DFT results

Mg3IrO6 (R-3)
functional: DFT-r2SCAN
ΔEf: -2.07 eV/atom

HgAg2GeTe2Se2 (C2), (110) facet, half a plane of Hg termination above Te, from the bulk band edges
functional: DFT-HSE06
conduction band minimum below the vacuum level: 4.83 eV